SevenNet-l3i5 (machine-learned potential) predicts that Ba3SrIr2O8 in Amm2 has a cell volume (28 atoms) of 435.7 Å³. r²SCAN gives monoclinic MgCaAsO<sub>4</sub>F in #15 a unit cell volume of 389.2 Å³ and a number of atoms in the cell of 32. r²SCAN predicts that MoAs in P-6m2 has a unit cell volume (Z = 1) of 32.37 Å³. r²SCAN predicts that LiAlH4 in I-4 has a unit cell volume of 184.1 Å³ and a number of atoms in the cell of 12. r²SCAN gives trigonal zirconium silver boride (Zr<sub>2</sub>Ag<sub>5</sub>B<sub>2</sub>) in #164 a volume of the conventional unit cell (9 atoms) of 145.0 Å³. HSE gives trigonal PbCsO<sub>6</sub>I in #149 a unit cell volume of 174.4 Å³, a number of atoms in the cell of 9 and a volume per atom of 19.37 Å³. vdW-DF-cx predicts that B2 RuAl in Pm-3m has a cell volume V of 26.58 Å³, a number of atoms in the cell of 2 and a volume per atom of 13.29 Å³. r²SCAN predicts that hexagonal PaRhSn intermetallic in #189 has a unit-cell volume (9 atoms) of 191.7 Å³. r²SCAN predicts that monoclinic lanthanum bismuth oxide (La<sub>3</sub>BiO<sub>3</sub>) in #12 has a unit cell volume (28 atoms) of 631.4 Å³ and a volume per atom of 22.55 Å³. MACE-MPA-0 (machine-learned potential) predicts that orthorhombic vanadium niobium silicide (VNbSi<sub>2</sub>) in #47 has a cell volume V of 58.10 Å³ and a number of formula units Z of 1. OFR2 gives monoclinic barium calcium tantalum sulfide (Ba<sub>2</sub>CaTaS<sub>6</sub>) in #12 a volume of the conventional unit cell of 499.6 Å³, a number of atoms in the cell of 20 and a volume per atom of 24.98 Å³. HSE gives VNi4Ga in P-1 a conventional cell volume of 67.36 Å³ and a number of formula units Z of 1. r2SCAN+rVV10 predicts that monoclinic Hg<sub>5</sub>Cd<sub>3</sub> intermetallic in #12 has a unit-cell volume (32 atoms) of 739.8 Å³. GGA-PBEsol gives hexagonal potassium sodium phosphide (K<sub>2</sub>NaP) in #194 a volume of the conventional unit cell of 236.5 Å³ and a number of atoms in the cell of 8. r²SCAN gives hexagonal MgPdSn intermetallic in #186 a cell volume (Z = 2) of 117.8 Å³. GGA-PBEsol predicts that Ba3Rh6Zn2Cd in C2/m (remark: doubtful: it relaxed to a cell whose proportions differ from the given one's by over 8%) has a cell volume V (24 atoms) of 565.6 Å³ and a volume per atom of 23.57 Å³.